Calculated properties

rhombohedral Hf3ZrO8 (No. 166), at 15 GPa
functional: WC
calculated E_gap: 3.58 eV

orthorhombic FeI2F2 (No. 65)
functional: HSE06
calculated E_gap: 0.00 eV

hexagonal Sc3CuSnSe7 (No. 173)
functional: HSE06
calculated E_gap: 1.69 eV

monoclinic C6H4N6 (No. 14)
functional: HSE06
calculated E_gap: 3.93 eV

orthorhombic Mg2Hf2SbAs (No. 63), -0.5% biaxial strain parallel to (001)
functional: HSE06
calculated E_gap: 0.00 eV

rhombohedral K2Mg(CO3)2 (No. 166)
functional: B3LYP
calculated E_gap: 6.44 eV

rhombohedral In2Al3AsSb4 (No. 160)
functional: revTPSS
remark: doubtful: the gap is so narrow that the bands may be crossed or inverted
calculated E_gap: 0.06 eV

cubic UMn (No. 227)
functional: r2SCAN
calculated E_gap: 0.00 eV